Compound & Space group & Method & Remark & Result \\
\hline
Ca$_2$Pb & Fm$\bar{3}$m & r2SCAN+D3(BJ) & - & volume of the conventional unit cell 428.7 Å³; number of atoms in the cell 12 \\
Bi$_2$RuVO$_6$ & P4/mmm & r2SCAN & doubtful & volume of the conventional unit cell (10 atoms) 120.2 Å³ \\
NaAlGeO4 & Cmc21 & r2SCAN & - & volume of the conventional unit cell 260.7 Å³; number of formula units Z 4 \\
PdAg2 & Pnma & PBEsol & - & volume of the conventional unit cell 192.9 Å³; number of atoms in the cell 12 \\
Y$_3$GaAlN$_5$ & I4mm & MS-B86bl & - & volume of the conventional unit cell (20 atoms) 264.5 Å³; volume per atom 13.22 Å³ \\
SnF$_3$ & R$\bar{3}$ & r2SCAN & - & volume of the conventional unit cell (hexagonal axes, 24 atoms) 407.5 Å³; volume per atom 16.98 Å³ \\
InGaVO$_4$ & R3m & r2SCAN & - & volume of the conventional unit cell (hexagonal axes, 21 atoms) 251.6 Å³ \\
V$_2$O$_5$ & Pnnm & HSE06 & - & volume of the conventional unit cell (28 atoms) 439.9 Å³ \\